Calculated properties

| Compound | Space group | Case | Functional | Remark | Magnetic moment [μB/atom] |
|---|---|---|---|---|---|
| Li₂RhCu | #166 | - | r²SCAN | the magnetic order is undecided | 0.00 |
| RuPo2 | C2/m | - | r2SCAN+rVV10 | - | 0.00 |
| Pb₂(PF₆)F₃ | #150 | - | r2SCAN+rVV10 | - | 0.00 |
| CsCd₂As₂ | #139 | - | PBEsol | - | 0.00 |
| NaCl-type SnSb | - | - | r²SCAN | - | 0.00 |
| CaFe4As2 | Cmmm | - | r²SCAN | - | 0.00 |
| CsU₂Se₆ | #71 | - | r2SCAN+rVV10 | the magnetic order is undecided | 0.46 |
| Cs₂SnSiH₆ | #160 | - | r2SCAN+rVV10 | - | 0.00 |
| NaScTi2O6 | P21/m | - | r²SCAN | - | 0.00 |
| Cr₂SiO₆ | #136 | - | r2SCAN+U | - | 0.44 |
| L21 HfNi₂Al | - | keeping the HfNi₂Ga lattice | LDA | - | 0.00 |
| AgF3 | C2/c | - | HSE06 | - | 0.00 |
| BaCo₂Se₄ | #87 | - | r²SCAN | - | 0.00 |
| Hf2Pd2AlBi | I-42d | - | r²SCAN | - | 0.00 |
| RbPr₂CuSe₄ | #63 | - | PBE | 4f moments left out | 0.00 |
| MnFeF6 | I4/mmm | - | r2SCAN+U | - | 0.00 |
| ThTe2BrCl | P-1 | - | r2SCAN+D4 | - | 0.00 |
| Hf₂Nb₃Ni₆Ir₉ | #166 | - | r²SCAN | - | 0.00 |
| Ni₂AlGe₂ | #164 | - | r²SCAN | - | 0.00 |
| SrClF | #189 | - | r²SCAN | - | 0.00 |
| YB₃O₆ | #60 | - | r2SCAN+rVV10 | - | 0.00 |
| GdPtCuZn3 | R3m | - | r2SCAN+rVV10 | - | 0.00 |
| scheelite-type PbWO₄ | - | - | r2SCAN+rVV10 | - | 0.00 |
| LaIr₂Ge₂ | #129 | - | r²SCAN | - | 0.00 |
| SrAuSb | #194 | - | r²SCAN | - | 0.00 |
| Hg2SeO2F2 | P2/c | - | r2SCAN+rVV10 | - | 0.00 |
| Li₂BaCdAs₂ | #156 | - | r²SCAN | - | 0.00 |
| K₆Ni₇F₂₁ | #148 | - | r2SCAN+U | the magnetic order is undecided | 0.26 |
| Sc₂NiPt | #225 | - | r²SCAN | - | 0.00 |
| cubic CoSe₂ | #205 | - | r²SCAN | - | 0.33 |
| NdPd₂Pt | #123 | - | r²SCAN | 4f moments left out | 0.00 |
| MgCuGa | #189 | - | r²SCAN | - | 0.00 |